compound  symmetry  method  result
Rb2NaCeF6  No. 225  r2SCAN+U  average volume per atom 19 Å³/atom
T2-MgAl2C2  -  r2SCAN, on the structure from r2SCANh, of the electrons alone, at long wavelengths  refractive index n (r2SCAN) 2.692; birefringence calculated with r²SCAN 0.189
URhPtSi2  No. 129  r2SCAN meta-GGA  calculated density 11.54 g/cm^3; energy above the lowest-energy combination of other phases -14 meV/atom; E_coh 6.17 eV atom⁻¹; Fermi-level density of states 0.40 per eV per atom
MgBeB4  No. 65  time-dependent LDA  position of the main maximum of −Im(1/ε) in TD-DFT 21.3 eV